compound	symmetry	system	functional	remark	result
strontium lead sulfide (SrPb$_4$S$_5$)	#71	-	r²SCAN+rVV10	-	formation energy per atom -1.03 eV per atom
intermetallic La$_4$Pt$_3$Cu	#6	-	r²SCAN	-	bulk elastic modulus 78 GPa
tungsten molybdenum sulfide (WMoS$_4$)	#187	-	HSE06 + SOC	-	Seebeck coefficient S of the undoped material at 900 K -71 μV/K
intermetallic MoZn$_6$	#225	-	r²SCAN	-	plasma frequency 3.02 eV; rms electron group velocity at E$_F$ 3.72 ×10⁵ m/s; product of resistivity and mean free path 26.9 ×10⁻¹⁶ Ω m²; current spin polarization -10 %
intermetallic Sc$_3$Co$_6$CdIn$_2$	#12	-	r²SCAN+rVV10	-	V/N 14.4 Å³/atom
Be$_2$Ge$_2$As$_3$P	#5	V$_\text{Ge}$ center, growth conditions giving the lowest defect formation energy	r²SCAN with HSE06 band edges	further charges may be stable	ΔE$_f$(q = -4) with the Fermi energy at the VBM 7.81 eV
GeSiO$_4$	#65	under 16 GPa	PBEsol	-	lowest zone-center optical phonon frequency (negative if imaginary) 155.9 cm⁻¹; mean phonon thermal conductivity κ$_{ph}$ at a temperature of 300 K 72.04 W/(m K); orientation-averaged phonon thermal conductivity at 300 K for isotopically pure material 76.87 W/(m K)
C$_3$H$_6$Cl$_4$N$_3$O$_2$P$_3$	#36	-	r²SCAN+rVV10	-	energy above the ground-state hull 179 meV/atom; crystal binding energy relative to isolated atoms 4.10 eV per atom; density ρ 1.95 g cm⁻³
calcium zinc oxide (Ca$_5$ZnO$_6$)	#12	V$_\text{Zn}$ center	r²SCAN with HSE06 band edges	-	(−/2−) defect level above the top of the valence band 1.22 eV; (−/2−) defect level below the bottom of the conduction band 3.92 eV
intermetallic Y$_5$Sc	#38	-	r²SCAN	-	formation energy per atom 0.03 eV per atom
gold titanium fluoride (AuTiF$_6$)	#2	-	r²SCAN+U+rVV10	-	largest sphere-integrated spin magnetisation 0.61 Bohr magnetons
AgSnGaF6	P312	-	r²SCAN	-	electron band mass 0.60 m0
intermetallic Ca$_4$Pd	#141	-	r²SCAN	-	number of electrons per f.u. not assigned to any atom 0.63
BeCuAgGeTe$_4$	#82	-	PBEsol	-	average DOS within approximately ±0.4 eV of the Fermi level 0.299 states/eV per atom; G$_H$ 20.34 GPa; modulus of elasticity (Hill average) 54.27 GPa; largest normal-mode wavenumber at the simulation cell's Brillouin-zone center 452.7 cm⁻¹; E$_{mix}$ (ref. BeCu$_2$GeTe$_4$ and BeAg$_2$GeTe$_4$, both I$\bar{4}$2m) 4.181 meV/atom; Poisson's ratio (Voigt–Reuss–Hill average) 0.334
Nd$_3$NTe$_3$ (001)	#62	-	r²SCAN	-	surface energy per unit area 0.31 J m-2
InGa$_3$SbAs$_3$	#38	under 2 GPa	HSE06	-	calculated electronic band gap 0.85 eV
intermetallic LaTiAu$_2$Zn	#119	-	HSE06	-	calculated electronic band gap 0.00 eV
LaY(AsO$_4$)$_2$	#82	temperature: 300 K	r²SCAN	-	lattice thermal conductivity along the a axis within a single 100 nm grain 4.9 W/(m K); lattice thermal conductivity along the b axis within a single 100 nm grain 4.9 W/(m K); intragranular κ$_{lat}$ along the c axis (grain size 100 nm) 3.3 W/(m K)
tetragonal BaMoO$_4$(001) covered by cubic ScSb(100)	-	-	r²SCAN+rVV10	-	shortest film–substrate distance 2.12 Å; dipole-induced potential shift at the interface 1.10 eV
LuCl3	C2/m	-	r²SCAN+rVV10	-	valence-band density-of-states effective mass 2.6 m0; effective DOS N$_v$ (T = 300 K) 1.1e+20 cm^-3; energy separation between the two highest valence bands 0.14 eV
CsNa(NH$_2$)$_2$	#154	-	r²SCAN	-	energy separation between the two highest valence bands 0.00 eV
B2 ErMg(100)/tetragonal BaSrTi$_2$O$_6$(110) [perovskite (100)] Schottky contact	-	-	r²SCAN+rVV10 with HSE06 band edges	this method failed a lab check: a barrier's change between two metals on one substrate; 4f levels left out	n-type Schottky barrier height 0.01 eV; p-type Schottky barrier height 3.29 eV
lanthanum silver zinc fluoride (LaAg$_2$ZnF$_8$)	#2	-	r²SCAN	-	Ag-4d N(E$_F$) per eV per Ag atom 2.24; La-5d N(E$_F$) per eV per La atom 0.035; La-4f N(E$_F$) per eV per La atom 0.013; Zn-3d N(E$_F$) per eV per Zn atom 0.048; F-2p N(E$_F$) per eV per F atom 0.25
intermetallic LaGa$_6$	#125	-	r²SCAN	-	L* (CIELAB colour) 83; CIELAB a* 1; colour coordinate b* 3; CIE 1976 a,b chroma 3
intermetallic Hf$_6$CoZn$_2$	#189	-	r²SCAN	-	average Bader charge of Hf 0.82 e; average Bader charge of Co -2.12 e; average Bader charge of Zn -1.39 e
vanadium molybdenum germanide (V$_6$Mo$_5$Ge)	#71	-	r²SCAN	-	germanium electric field gradient (V$_{zz}$) 1.88 ×10²¹ V/m²; η of the EFG at Ge 0.47; magnitude of C$_Q$(Ge) 8.90 MHz; highest zero-field quadrupole resonance frequency of the Ge nuclei 1.46 MHz
intermetallic AgSnBi	#166	-	HSE06	-	calculated electronic band gap 0.00 eV
copper nickel tin oxide (Cu$_2$NiSnO$_4$)	#10	-	r²SCAN, at 300 K with vibrations	-	r2SCAN volume at 300 K including vibrational effects 12.22 Å³/atom
C$_{15}$H$_{16}$N$_2$O$_3$	#2	-	r²SCAN+rVV10	-	m*$_{DOS}$ (electrons) 6.6 m0; CB effective density of states at 300 K 4.3e+20 cm^-3; CB1–CB2 separation 0.15 eV; hole mass 5.7 m0; valence-band density-of-states effective mass 6.1 m0; effective DOS N$_v$ (T = 300 K) 3.8e+20 cm^-3
Bi5Ga3Cl12	R-3c	(10-14) surface, ending in Cl over Ga, Cl, Cl, BiCl, Cl, Cl and Bi, from the bulk band edges	r²SCAN+rVV10	-	surface electron affinity 5.17 eV
hafnium manganese boride (Hf$_3$MnB$_7$)	#63	-	r²SCAN	-	formation energy per atom -0.88 eV per atom
InAsSb (Sb fraction 0.511)	#216	chemically disordered alloy	r²SCAN+rVV10	-	formation energy per atom -0.26 eV per atom